Simulation summary

| formula | space group | functional | result |
|---|---|---|---|
| B1 indium(III) nitride | - | SevenNet-0 (machine-learned potential) | volume of the unit cell 104.6 Å³; number of formula units Z 4 |
| CuAg₃Br₄ | P-43m | DFT (PBE) | volume of the unit cell 233.5 Å³; number of atoms in the cell 8; volume per atom 29.19 Å³ |
| BaMg₂Ag₃ | I4/mmm | r2SCAN meta-GGA | volume of the unit cell (24 atoms) 634.6 Å³; volume per atom 26.44 Å³ |
| LaLu2AlO6 | Pmn21 | DFT (PBEsol) | volume of the unit cell (Z = 2) 261.1 Å³ |
| WAl₄ | I4/m | HSE06 hybrid DFT | volume of the unit cell 151.7 Å³; number of formula units Z 2 |
| tetragonal thallium indium telluride | I4/mcm | WC | volume of the unit cell (16 atoms) 500.0 Å³ |
| Nb₂TiC₃ | P-3m1 | PET-MAD-S 1.6 (machine-learned potential) | volume of the unit cell 65.57 Å³; number of atoms in the cell 6 |
| In₂C₃N₆ | R-3c | PET-MAD-S 1.6 (machine-learned potential) | volume of the unit cell (hexagonal axes, Z = 6) 919.7 Å³ |
| Ga₄P₂AsSb | P3m1 | PET-OMat-S (machine-learned potential) | volume of the unit cell (8 atoms) 190.1 Å³ |
| La₂AlO₄ | P2₁/c | r2SCAN meta-GGA | volume of the unit cell 925.7 Å³; number of formula units Z 8 |
| Ga₂Al₄O₉ | P-3c1 | r2SCAN meta-GGA | volume of the unit cell 266.4 Å³; number of formula units Z 2 |
| ZrRuCoP₂ | I-4m2 | r2SCAN+rVV10 | volume of the unit cell (Z = 2) 135.4 Å³ |
| tetragonal SrHfO3 | I4/mcm | r2SCAN meta-GGA | volume of the unit cell 273.5 Å³; number of formula units Z 4; volume per atom 13.68 Å³ |
| vacancy-ordered double perovskite Rb2PtCl6 | Fm-3m | r2SCAN meta-GGA | volume of the unit cell (36 atoms) 989.4 Å³ |
| Li₂MnGeO₄ | Pmn2₁ | r2SCAN+U | volume of the unit cell (16 atoms) 178.1 Å³; volume per atom 11.13 Å³ |
| Ca₂NiIr₃ | R-3m | r2SCAN meta-GGA | volume of the unit cell (hexagonal axes) 306.9 Å³; number of atoms in the cell 18 |
| La₂UPuN₄ | P2/m | r2SCAN meta-GGA | volume of the unit cell 131.2 Å³; number of formula units Z 1 |
| Zr₆MnSn₂ | P-62m | DFT (PBEsol) | volume of the unit cell 187.0 Å³; number of atoms in the cell 9 |
| SnGeS2 | P21/m | r2SCAN+rVV10 | volume of the unit cell 183.2 Å³; number of atoms in the cell 8 |
| NbSbI | P-6m2 | rev-vdW-DF2 | volume of the unit cell 152.8 Å³; number of formula units Z 2; volume per atom 25.47 Å³ |
| MgPb₃S₃Se | Amm2 | HSE06 hybrid DFT | volume of the unit cell (Z = 2) 403.0 Å³; volume per atom 25.18 Å³ |
| Ta2WMo | F-43m | PET-OMAD-S (machine-learned potential) | volume of the unit cell 262.6 Å³; number of atoms in the cell 16; volume per atom 16.41 Å³ |
| SnW3S7Te | P3m1 | rVV10 | volume of the unit cell (Z = 1) 246.7 Å³ |
| cobalt disulphide | Pa-3 | DFT (PBEsol) | volume of the unit cell (12 atoms) 157.3 Å³; volume per atom 13.11 Å³ |
| VCrPt6 | P-6m2 | MACE-MPA-0 (machine-learned potential) | volume of the unit cell 119.5 Å³; number of atoms in the cell 8 |
| GaAl₂Se₃ | C2/m | r2SCAN+D3(BJ) | volume of the unit cell (Z = 4) 599.2 Å³ |
| PdSeBr | P4₂/mmc | r2SCAN+rVV10 | volume of the unit cell (Z = 4) 284.0 Å³; volume per atom 23.67 Å³ |
| PbCdV₂O₈ | C2/m | r2SCAN+U | volume of the unit cell (Z = 2) 345.4 Å³; volume per atom 14.39 Å³ |
| Sc₂PdAl₃ | R-3m | r2SCAN meta-GGA | volume of the unit cell (hexagonal axes, Z = 3) 314.1 Å³ |
| Al₃B₃N₅Sb | Cm | DFT-LDA | volume of the unit cell (Z = 2) 342.8 Å³; volume per atom 14.28 Å³ |
| Cs₂AgYF₆ | Fm-3m | HSE06 hybrid DFT | volume of the unit cell (Z = 4) 810.4 Å³; volume per atom 20.26 Å³ |
| NbVCAs | P6₃mc | r2SCAN meta-GGA | volume of the unit cell 104.6 Å³; number of atoms in the cell 8 |